Na3LiPu2O6 (C2/m) was studied in DFT-r2SCAN, where its cell volume (24 atoms) equals 323.0 Å³.

Mg3PN3 (P63/mmc) was studied in SCAN, where its unit-cell volume (Z = 2) equals 180.1 Å³ and its volume per atom equals 12.86 Å³.